DFT results

Bi2O2S (bismuth oxysulphide) in P-3m1 by r2SCAN shifted to the HSE06 gap with spin–orbit coupling → n⊥c (λ = 589 nm) 3.81, refractive index n in the crystallographic c direction at λ = 589 nm 3.79
ZnMoN2 in P63/mmc by r²SCAN → total magnetic moment per atom 0.00 Bohr magnetons per atom
NbV2B6 in P6/mmm by r²SCAN → ⟨ε2^inter⟩ (800–2500 nm) 41
Zn3Ga3Te2SeI3 in P31m, on the lattice of Hg3Ga3Te2SeI3 by rVV10 → computed band gap 0.54 eV
Al5P2Sb3 in Imm2, neutral antimony on the aluminum site (next to 1 P and 3 Sb), relative to the pure elements, supercell of 30 atoms by r²SCAN → formation energy 2.35 eV
Pd(001) in contact with β-gallia-type Ga2O3(010) by r2SCAN+rVV10 (remark: this method failed a lab check: a work of adhesion's change between two substrates) → work of separation (WoS) 1.83 J/m^2, W_adh (upper limit 2 × metal surface energy) 1.83 J/m^2, contact angle 97.4 deg
Ca2MgGa7 in P-4m2 by r²SCAN → crystal density 4.87 g/cm3
Sr2LaCu3O6 in P4/mmm by r²SCAN → bulk modulus B 115 GPa
MgZr6N in P-1 by r²SCAN → main component Vzz of the EFG tensor at Mg -0.78 ×10²¹ V/m², ηQ(Mg) 0.84, Mg NQCC (absolute value) 3.76 MHz, highest NQR transition frequency for Mg 1.02 MHz, main component Vzz of the EFG tensor at N 0.98 ×10²¹ V/m², ηQ(N) 0.87
MnPd3In2 in Cmmm by r²SCAN → mean Mn Bader volume 11.9 Å^3, mean Pd Bader volume 18.6 Å^3, mean In Bader volume 16.1 Å^3
Cs3OF in P21/m by r2SCAN+rVV10 → in-plane effective electron mass m*e,∥ 0.45 m₀, density-of-states mass of conduction electrons 0.48 m₀, conduction band effective density of states Nc at room temperature 8.3e+18 cm⁻³, energy offset of the second conduction band from the first 0.79 eV, effective mass (holes) 5.5 m₀, intralayer hole effective mass 3.8 m₀
amorphous 75.3HfO2-17.6Lu2O3-7.1TiO2 (mol%) by r2SCAN+rVV10 (remark: a learned potential made the glass) → Cahill-Pohl lower limit to the thermal conductivity at room temperature 0.88 W m⁻¹ K⁻¹, Cahill minimum lattice thermal conductivity κ_min at high temperature 0.96 W m⁻¹ K⁻¹, longitudinal sound velocity 4.64 km/s, transverse sound velocity 2.41 km/s
Mn5O8 in R-3m by r2SCAN+U → formation energy -1.88 eV/atom
ScSCl in Pmmn by HSE06+D3 → computed band gap 3.17 eV
Ni3GeO6 in R3, double counting: following, bands: r2scan, kelvin: 600, wavelength: 633 by r2SCAN+DMFT at 600 K with no U on the anions → DMFT reflectance at 633 nm 20 %, α_DMFT(λ = 633 nm) 12.2 per μm, photon energy at α = 5 × 10⁴ cm⁻¹ for an insulator in DMFT 1.1 eV, solar-weighted absorptance of a 200 nm layer from dynamical mean-field theory 79 %
Cu2CdGeSe4 in Pmn21, Cu on Ge's site by r2SCAN with HSE06 band edges (remark: further charges may be stable) → number of unpaired electrons in the 0 charge state 1, number of unpaired electrons in the -1 charge state 0.00
RbBaHgSb in F-43m by GGA-PBEsol → formation energy -0.63 eV/atom
Rb4SnSiSe6 in P1 by r2SCAN+rVV10 → main component Vzz of the EFG tensor at Sn -12.1 ×10²¹ V/m², ηQ(Sn) 0.84, main component Vzz of the EFG tensor at Si -3.16 ×10²¹ V/m², ηQ(Si) 0.79
Lu5Sn3O in I4/mcm by r²SCAN → main component Vzz of the EFG tensor at O -0.07 ×10²¹ V/m², ηQ(O) 0.00, O NQCC (absolute value) 0.042 MHz, highest NQR transition frequency for O 0.013 MHz
ScAlCO in P63mc by r²SCAN → lattice thermal conductivity κa at room temperature from r2SCAN BTE calculations 27.72 W m⁻¹ K⁻¹, lattice thermal cond. κ_latt ∥ b (T = 300 K, r2SCAN, Boltzmann eq.) 27.72 W m⁻¹ K⁻¹, c-axis phonon thermal conductivity κph at room temperature (Boltzmann transport equation, r²SCAN meta-GGA) 23.79 W m⁻¹ K⁻¹, Λ50 at room temperature (phonon BTE, r2SCAN) 55.0 nm, isotopically pure average lattice thermal conductivity at room temperature (r2SCAN, BTE) 26.43 W m⁻¹ K⁻¹, proportion of heat-carrying phonon scattering due to four-phonon interactions in an r2SCAN BTE calculation at room temperature 3.4 %
SrCu2SiS4 in I-42m by r²SCAN → specific heat capacity at constant volume cV (T = 298 K) 0.480 J g⁻¹ K⁻¹
LiNbO3-type magnesium titanium trioxide, fluorine atom occupying an oxygen lattice site, in the growth regime where the defect forms most readily by r2SCAN with HSE06 band edges (remark: further charges may be stable) → energy of defect formation with the Fermi level at the gap centre -0.92 eV
Cu2AuAsSe4 in I-42m by r²SCAN → volume-normalised absorption cross-section of a small spherical particle in water over 400–700 nm 14 μm²/μm³, volume-normalised absorption cross-section of a small spherical particle in water over 700–1350 nm 8.4 μm²/μm³
CsYBe2Cl8 in R-3 by r2SCAN+rVV10 → atomic volume 25.2 A^3/atom